First-principles data

| Formula | Space group | Functional | Im(ñ) of the film at 532 nm | n (film, λ = 532 nm) |
|---|---|---|---|---|
| monoclinic zirconium molybdate | C2/c, #15 | r²SCAN with the gap of HSE06, with independent particles | 0.00 | 2.27 |